Simulation summary

DFT-r2SCAN gives Bi6TiV2O16 in C2 (remark: signs depend on the cell's orientation) a piezoelectric stress coefficient e14 of 0.12 C m⁻², a piezoelectric stress coefficient e16 of -0.04 C m⁻², a piezoelectric stress coefficient e21 of 1.40 C m⁻², a piezoelectric stress coefficient e22 of 2.24 C m⁻², a piezoelectric stress coefficient e23 of 1.08 C m⁻² and a piezoelectric stress coefficient e25 of -0.19 C m⁻².
DFT-r2SCAN gives Cs3VO(CO3)(O2)2 in Cm (remark: signs depend on the cell's orientation) a piezoelectric stress coefficient e11 of 0.04 C m⁻², a piezoelectric stress coefficient e12 of -0.07 C m⁻², a piezoelectric stress coefficient e13 of 0.12 C m⁻², a piezoelectric stress coefficient e15 of 0.11 C m⁻², a piezoelectric stress coefficient e24 of -0.07 C m⁻² and a piezoelectric stress coefficient e26 of -0.09 C m⁻².
r2SCAN+rVV10 and r2SCAN gives CuAlBr4 in P-42c (remark: signs depend on the cell's orientation) a piezoelectric stress coefficient e14 of 0.09 C m⁻² and a piezoelectric stress coefficient e36 of 0.10 C m⁻².
r2SCAN+rVV10 and r2SCAN predicts that KAsSe2 in Cc (remark: signs depend on the cell's orientation) has a piezoelectric stress coefficient e31 of 0.03 C m⁻², a piezoelectric stress coefficient e32 of 0.16 C m⁻², a piezoelectric stress coefficient e33 of 0.16 C m⁻² and a piezoelectric stress coefficient e35 of -0.08 C m⁻².